DFT results

Calculations on BaCu2Sb2Se6 (P-1) with r2SCAN+rVV10 yield a formation energy of -0.5 eV per atom.